- KFe2As2 [I4/mmm]: revPBE (remark: other calculations of this phase find no net moment) magnetic moment 1.65 μB per formula unit
- PrGaSe2 [Pm]: HSE12s (remark: another spin order may be lower) net magnetic moment 2.0 μB/formula unit